DFT results

We ran r2SCAN+rVV10 on tetragonal InMg$_2$LiS$_4$ (space group I$\bar{4}$) and found that its unit cell volume is 359.4 Å³, its number of atoms in the cell is 16 and its volume per atom is 22.46 Å³.

We ran MS2 on cubic RhMnZrGe (space group F$\bar{4}$3m) and found that its unit cell volume (16 atoms) is 232.9 Å³ and its volume per atom is 14.55 Å³.